First-principles data

compound  space group  method  remark  result
MgS  R3m  DFT-r2SCAN  signs depend on the cell's orientation  Pockels tensor component r$_{33}$ 1.13 pm/V; Pockels tensor component r$_{13}$ -0.28 pm/V; Pockels tensor component r$_{51}$ -0.22 pm/V; Pockels tensor component r$_{22}$ 0.08 pm/V
a-Ge$_{0.16}$Te$_{0.63}$Se$_{0.21}$  -  r2SCAN+rVV10  a learned potential made the glass  ρ 5.208 g/cm³; Young modulus 17.097 GPa; mean coordination number (MCN) 2.400; mean bond distance 2.632 Å; formation energy E$_{f}$ 0.016 eV per atom